DFT results

1. hexagonal MoI<sub>3</sub> (molybdenum(III) iodide) (P6<sub>3</sub>/mcm): r2SCAN+U+rVV10 CBM effective mass 1.40 m0
2. Tl2TcCl6 (Fm-3m): r2SCAN+rVV10 CBM effective mass 1.90 m0
3. triclinic C<sub>16</sub>H<sub>15</sub>BrN<sub>2</sub>O (P-1): r2SCAN+rVV10 CBM effective mass 8.70 m0
4. trigonal NbMnLaO<sub>6</sub> (P312): r2SCAN meta-GGA CBM effective mass 3.79 m0
5. TiRuF6 (R-3): r2SCAN+U CBM effective mass 2.40 m0
6. tetragonal ZnTl<sub>2</sub>F<sub>4</sub> (I4/mmm): DFT-LDA CBM effective mass 0.47 m0
7. trigonal TiHfSi<sub>2</sub>C<sub>4</sub> (P3m1): r2SCAN meta-GGA CBM effective mass 0.61 m0
8. hexagonal MnCd<sub>2</sub>S<sub>3</sub> (P6<sub>3</sub>mc): r2SCAN meta-GGA (remark: not the ground state) CBM effective mass 0.16 m0
9. orthorhombic HfZnCuLiS<sub>4</sub> (P222): HLE16 CBM effective mass 0.75 m0
10. CsPbInBr6 (P312): r2SCAN+rVV10 CBM effective mass 1.10 m0
11. LaMgON (Pmc21): r2SCAN meta-GGA CBM effective mass 0.40 m0
12. orthorhombic MgCs<sub>2</sub>Se<sub>2</sub> (Ibam): r2SCAN+rVV10 CBM effective mass 0.28 m0
13. monoclinic C<sub>5</sub>H<sub>6</sub>N<sub>4</sub>OS (C2/c): r2SCAN+rVV10 CBM effective mass 2.60 m0
14. trigonal SrTeWO<sub>6</sub> (P3): MS2 CBM effective mass 1.90 m0
15. triclinic C<sub>12</sub>H<sub>16</sub>NiO<sub>2</sub>S<sub>8</sub> (P-1): r2SCAN+D3(BJ) (remark: doubtful) CBM effective mass 2.47 m0
16. PbZrO3 (Pbam), +3% biaxial strain in the (001) plane, other dimensions held: DFT (PBEsol) CBM effective mass 0.38 m0